Computed values

With r²SCAN, we obtain for MnRu₃ (space group Pm-3m) a bulk modulus of 219 GPa.
Calculations on Ag₂F₆Zr (space group P2₁/c) with r²SCAN yield a bulk modulus of 18 GPa.
With r²SCAN, we obtain for Ag₄Ca₃Sr (space group P4/mmm) a bulk modulus of 37 GPa.
With rev-vdW-DF2, we obtain for Cu3SbSe4 (space group I-42m) a bulk modulus of 62 GPa.
With PBEsol, we obtain for P₄Sc₃Y (space group Pm-3m) a bulk modulus of 99 GPa.